| formula | space group | method | reflectance (450 nm) [%] | reflectance (550 nm) [%] | reflectance (633 nm) [%] | reflectance (650 nm) [%] |
|---|---|---|---|---|---|---|
| LaPdCuGa2 | P4/nmm | r2SCAN | 50 | 59 | 65 | 66 |
| V$_2$Rh$_9$Ir | P4/mmm | r2SCAN | 76 | 77 | 75 | 75 |